Simulation summary

With DFT (r2SCAN), we obtain for C3 Ta2 V2 [#12] a unit cell volume (14 atoms) of 157.9 Å³ and a volume per atom of 11.28 Å³.
With DFT-PBEsol, we obtain for As1 Li3 O4 [#218] a conventional cell volume (Z = 2) of 164.0 Å³.
With r2SCAN+D3(BJ), we obtain for As1 Au1 Mg2 [#225] a cell volume (Z = 4) of 290.9 Å³.
With SCAN, we obtain for Al1 Bi1 O3 [#140] a unit-cell volume of 212.4 Å³ and a number of atoms in the cell of 20.
Calculations on SrCaSn2O6 [P4/mmm] with SevenNet-l3i5+D3(BJ) (machine-learned potential) yield a cell volume (10 atoms) of 134.2 Å³.
Calculations on Sc2S [P4/nmm] with DFT-PBEsol yield a conventional cell volume (Z = 2) of 119.9 Å³ and a volume per atom of 19.98 Å³.
With r2SCAN+rVV10, we obtain for PbHg3Ti4O12 [R-3] a unit cell volume (hexagonal axes, 120 atoms) of 1387 Å³ and a volume per atom of 11.56 Å³.
Calculations on U4Pd3PtAu16 [P-43m] with SevenNet-0 (machine-learned potential) yield a cell volume V of 478.3 Å³ and a number of formula units Z of 1.